We ran r²SCAN on a single arsenic impurity atom in Co2Si-type dinickel germanide (remark: it replaces Ge; with a chemical potential of -0.4 eV for the replaced atom) and found that its heat of solution from its element is -0.07 eV.